K2NaV5O14·5H2O [P-1] by DFT-r2SCAN => hole mass 8° off [1−10] 29 m_e
BaSrCu2S2F2 [P4mm], electrons by r2SCAN+SOC => thermopower at room temperature for a doping level of 1e+18 cm⁻³ -477 μV K⁻¹, thermopower at room temperature for a doping level of 1e+19 cm⁻³ -283 μV K⁻¹, thermopower at room temperature for a doping level of 1e+20 cm⁻³ -115 μV K⁻¹, thermopower at room temperature for a doping level of 1e+21 cm⁻³ -21 μV K⁻¹
tetragonal Ag3InGa2Se6 [I-4, #82], chromium atom occupying a silver lattice site by r2SCAN+rVV10, against HSE06's band edges => depth of the donor charge transition level from the CBM 0.24 eV, deepest defect energy level (above the VBM or below the CBM, whichever is closer) 0.24 eV
monoclinic CsMgInAs2 [C2/m, #12], neutral vacancy on the cesium sublattice, calculated in a cell of 30 atoms by DFT (LDA) => computed widest DOS gap near the Fermi level E_F 0.647 eV, computed HOMO-LUMO gap 0.000 eV
cubic Cu2O [Pn-3m, #224], magnesium atom occupying a copper lattice site by DFT-HSE06 (remark: the host may rearrange around Mg_Cu(-1); shallow levels aren't counted) => lowest stable q -1 e
rhombohedral Cu3V2O8 [R-3m, #166] by r2SCAN+U => magnetisation μ₀M with spins free to rotate 0.00 T, m_net per magnetic atom (spins free to rotate) 0.00 Bohr magnetons
hexagonal Fe6ZnSi [P-6m2, #187] by DFT-PBEsol => mass density 8.003 g/cm³, average nearest-neighbour interatomic distance 2.460 Å, unit cell dimension a 5.023 Å, unit cell dimension c 4.069 Å, average nearest-neighbor distance at the 12-coordinate Zn site 2.519 Å
La2CuAlSe5 [Cmc21] by r2SCAN shifted to the HSE06 gap => computed blueshift of the absorption onset from the bandgap 0.42 eV, photon energy at which the direct absorption coefficient reaches 10 μm⁻¹ 2.75 eV, optical absorption coefficient for vertical transitions at a wavelength of 589 nm 2.8 per μm, ideal solar cell efficiency for a 0.5 μm thick absorber with direct absorption only 19.8 %